DFT results

| Formula | Symmetry | Functional | Remark | Result | observed |
|---|---|---|---|---|---|
| FeMn₂NiMg₄O₈ | I4/mmm | r2SCAN+U | - | density 4.73 g/cm^3; energy above the convex hull of competing phases 50 meV/atom | - |
| Ra4BaO5 | R-3m | r2SCAN+rVV10 | - | density 8.46 g/cm^3; energy above the convex hull of competing phases 0 meV/atom; cohesive energy E_c 4.97 eV/atom | - |
| L12 Al₃Sc | Pm3̄m | r2SCAN meta-GGA | - | density 3.06 g/cm^3; energy above the convex hull of competing phases -83 meV/atom; cohesive energy E_c 4.18 eV/atom; D(E_F) 0.30 per eV per atom | density = 3.032 g/cm³ (X-ray density) |
| Au₂Se₃O₁₀ | Cmc2₁ | r2SCAN+rVV10 | - | density 6.03 g/cm^3; energy above the convex hull of competing phases 8 meV/atom; cohesive energy E_c 3.48 eV/atom | - |
| KTi4As3O2 | P4/mmm | r2SCAN meta-GGA | - | density 4.50 g/cm^3; energy above the convex hull of competing phases 41 meV/atom; cohesive energy E_c 5.07 eV/atom; D(E_F) 0.42 per eV per atom | - |
| Sr3PN | Pm-3m | r2SCAN meta-GGA | - | density 3.97 g/cm^3; energy above the convex hull of competing phases 63 meV/atom; cohesive energy E_c 3.69 eV/atom | - |
| AlBS3 | Cc | r2SCAN meta-GGA | - | density 2.43 g/cm^3; energy above the convex hull of competing phases 105 meV/atom; cohesive energy E_c 4.50 eV/atom | - |
| a-Ni₀.₅₃Fe₀.₁₇Co₀.₁₆B₀.₁₄ | - | r2SCAN meta-GGA | a learned potential made the glass | density 8.336 g/cm^3; mean coordination number ⟨r⟩ 12.11; mean bond length 2.433 Å; formation energy relative to the pure elements 0.004 eV/atom | - |
| melt-quenched amorphous Se₀.₈In₀.₁₅Sb₀.₀₅ | - | r2SCAN+rVV10 | a learned potential made the glass | density 4.88 g/cm^3 | - |
| Sn₂Te₅ | C2/m | r2SCAN meta-GGA | - | density 5.63 g/cm^3; cohesive energy E_c 2.65 eV/atom | - |
| HfFeP | Pnma | DFT (PBEsol) | - | density 11.10 g/cm^3; energy above the convex hull of competing phases -137 meV/atom; D(E_F) 0.77 per eV per atom | - |
| Al₆Fe₅ | Immm | r2SCAN meta-GGA | - | density 5.02 g/cm^3; energy above the convex hull of competing phases 48 meV/atom; cohesive energy E_c 4.28 eV/atom; D(E_F) 0.40 per eV per atom | - |
| Ti₈C₃N₄ | P4₃32 | r2SCAN+rVV10 | - | density 5.09 g/cm^3; energy above the convex hull of competing phases -24 meV/atom; cohesive energy E_c 7.05 eV/atom; D(E_F) 0.30 per eV per atom | - |
| Mg3Nb4CrC8 | R-3m | DFT (PBEsol) | - | density 5.73 g/cm^3; D(E_F) 0.30 per eV per atom | - |
| Ga₆Yb | P4/nbm | r2SCAN meta-GGA | - | density 7.28 g/cm^3 | - |
| Y5Mo2O12 | C2/m | r2SCAN meta-GGA | - | density 5.50 g/cm^3; energy above the convex hull of competing phases -34 meV/atom; cohesive energy E_c 6.82 eV/atom | - |
| Sb₃Se₂ | R3̄m | r2SCAN+rVV10 | elastically unstable | density 6.27 g/cm^3 | - |
| Pt₅B₂ | C2/c | DFT (PBEsol) | - | density 17.92 g/cm^3; energy above the convex hull of competing phases 29 meV/atom; D(E_F) 0.39 per eV per atom | - |
| NiAs-type TiTe | - | r2SCAN meta-GGA | - | density 6.826 g/cm^3; avg. NN distance r_NN 2.792 Å; a-axis lattice constant 3.706 Å; c-axis length 7.177 Å; average distance from the Te site to its 6 nearest neighbors 2.792 Å | a = 3.84 Å (hP4) |
| UPd₃Cs₂Se₆ | Fmmm | r2SCAN+rVV10 | - | density 6.21 g/cm^3 | - |
| GaZnAu₆ | Cmmm | DFT (PBEsol) | - | density 16.70 g/cm^3; avg. NN distance r_NN 2.754 Å | - |
| baddeleyite-type NbON | P21/c | r2SCAN meta-GGA | - | density 6.35 g/cm^3; energy above the convex hull of competing phases -68 meV/atom; cohesive energy E_c 6.68 eV/atom | - |
| Mg₃STe₂ | Imm2 | DFT (PBEsol) | - | density 3.405 g/cm^3; avg. NN distance r_NN 2.567 Å; a-axis lattice constant 4.365 Å; b-axis length 13.15 Å; c-axis length 6.122 Å; average distance from the Mg site to its 4 nearest neighbors 2.677 Å | - |
| TiNiSi | P4/nmm | r2SCAN meta-GGA | - | density 5.639 g/cm^3; avg. NN distance r_NN 2.420 Å; a-axis lattice constant 3.586 Å; c-axis length 6.166 Å; average distance from the Ti site to its 9 nearest neighbors 2.665 Å | - |
| melt-quenched amorphous In₀.₆₅Ga₀.₂₃Ge₀.₁₂O₁.₅₆ | - | r2SCAN+rVV10 | a learned potential made the glass | density 6.262 g/cm^3; elastic modulus 100.029 GPa; average cation coordination number 5.259; mean bond length 2.068 Å; formation energy relative to the pure elements -1.831 eV/atom | - |
| Ti6Ru6AsP5 | Imm2 | r2SCAN meta-GGA | - | density 7.46 g/cm^3; energy above the convex hull of competing phases 23 meV/atom; cohesive energy E_c 5.80 eV/atom; D(E_F) 0.81 per eV per atom | - |
| Ga₂La₂Se | R3̄m | r2SCAN meta-GGA | - | density 6.35 g/cm^3; energy above the convex hull of competing phases -45 meV/atom; cohesive energy E_c 4.66 eV/atom; D(E_F) 0.34 per eV per atom | - |
| orthorhombic TiYO₃ | - | r2SCAN meta-GGA | - | density 5.33 g/cm^3; energy above the convex hull of competing phases 22 meV/atom; cohesive energy E_c 7.00 eV/atom | - |
| PdNiRh₈Ti₆ | I4/mmm | r2SCAN meta-GGA | - | density 9.212 g/cm^3; avg. NN distance r_NN 2.600 Å; a-axis lattice constant 5.980 Å; c-axis length 12.86 Å; average bond length from Pd to its 12 closest atoms 2.856 Å; average bond length from Ni to its 12 closest atoms 2.756 Å | - |
| melt-quenched amorphous Ta₀.₇₄Hf₀.₂₆O₂.₃₇ | - | r2SCAN+rVV10 | a learned potential made the glass | density 8.02 g/cm^3 | - |
| V₂CrTe₃ | P6₃22 | r2SCAN+rVV10 | - | density 6.52 g/cm^3; energy above the convex hull of competing phases 32 meV/atom; cohesive energy E_c 4.04 eV/atom; D(E_F) 0.17 per eV per atom | - |
| Ta₂SnO₆ | C2 | r2SCAN meta-GGA | - | density 7.24 g/cm^3; cohesive energy E_c 6.67 eV/atom | - |